{"formula": "BaLa2S4", "sg": "No. 122", "xc": "r²SCAN+rVV10", "volume of the unit cell [Å³]": 709.2, "number of formula units Z": 4}
{"formula": "Ag2Ga2GeO6", "sg": "No. 12", "xc": "OFR2", "unit cell volume (22 atoms) [Å³]": 277.9}